{"formula": "VWTc₂", "sg": "Fm3̄m, cubic", "xc": "GGA-PBEsol", "cell volume V [Å³]": 226.9, "number of atoms in the cell": 16, "volume per atom [Å³]": 14.18}
{"formula": "ScAl₃B₂N₆", "sg": "P3m1, trigonal", "xc": "GGA-PBE", "cell volume V [Å³]": 117.0, "number of atoms in the cell": 12}
{"formula": "BaLaFeHfO₆", "sg": "Pc, monoclinic", "xc": "HSE", "cell volume V [Å³]": 264.8, "number of formula units Z": 2}
{"formula": "SC16 gallium(III) arsenide", "xc": "revPBE", "cell volume V [Å³]": 366.3, "number of formula units Z": 8, "volume per atom [Å³]": 22.89}